Calculated properties

r2SCAN+D3(BJ) run on δ-GaSe [#186], isolated sheet, 3L finished: surface ionization energy = 5.55 eV [experimental value: GaSe (phase not stated): surface ionisation energy = 5.4 eV]
DFT (r2SCAN) run on Re3N [#187] finished: plasma energy ħω_p = 6.3 eV, rms Fermi velocity √⟨v_F²⟩ = 0.66 ×10⁶ m/s, DOS at EF summed over both spin channels = 0.41 per eV per atom, λep = 0.49, λtr = 0.53, phonon energy at which the cumulative transport electron-phonon coupling reaches half its total = 22 meV
r2SCAN+D3(BJ)-ATM+SOC run on LaScIn2N4 [Cmmm] finished: calculated energy band gap = 0.00 eV
r2SCAN+rVV10 run on Ca2GaBiSb [Pmmn], 121Sb Mössbauer spectrum finished: chemical isomer shift of antimony with respect to InSb = 0.51 mm/s, quadrupole coupling eQV_zz at the Sb site = -11.95 mm/s, Sb-site Vzz = 27.3 ×10²¹ V/m²